Simulation summary

When Rb4OBr2 [I4/mmm] (temperature: 300, carriers: electrons, doping: 19) is calculated with strained cells' stresses (r²SCAN+rVV10), the longitudinal modulus M passed to AMSET is 27 GPa. We ran strained cells' stresses (r²SCAN+rVV10) on rhombohedral Cu2Mg2Se3 [R-3m] (temperature: 300, bands: hse06, carriers: holes, doping: 19) and found that its longitudinal modulus M passed to AMSET is 128 GPa.